Computed values

Ti4GeN2 (Cmcm, #63), temperature: 800 / PET-MAD, anharmonic (SCPH), on a structure that the potential relaxed and DFT didn't / lattice vibrational entropy at T = 800 K (SCPH, ML force field) 291.9 J/(mol K) / minimum T with no imaginary phonon modes (SCPH + MLIP) 0.0 K / σ^A (800 K, SCPH, MLIP, no zero-point motion) 0.24